Within r²SCAN+U, Rb3Ni2PaO6 (C2/m) is found to have an elastic tensor component C46 of 6.2 GPa.

Within r²SCAN+rVV10, C12H8MoN2O4Zn (P21/m) (remark: elastically unstable) is found to have an elastic tensor component C11 of 47.1 GPa, an elastic tensor component C12 of 8.2 GPa, an elastic tensor component C13 of 20.9 GPa, an elastic tensor component C22 of 42.6 GPa, an elastic tensor component C23 of 8.0 GPa and an elastic tensor component C33 of 34.6 GPa.

Within r²SCAN+rVV10, C18H4CuF10N2O4 (P-1) is found to have an elastic tensor component C45 of 1.4 GPa, an elastic tensor component C46 of 0.0 GPa and an elastic tensor component C56 of 0.2 GPa.

Within r²SCAN and PBEsol+U, Ag2MnSnS4 (Pmn21) is found to have an elastic tensor component C44 of 12.0 GPa, an elastic tensor component C55 of 11.7 GPa and an elastic tensor component C66 of 11.2 GPa.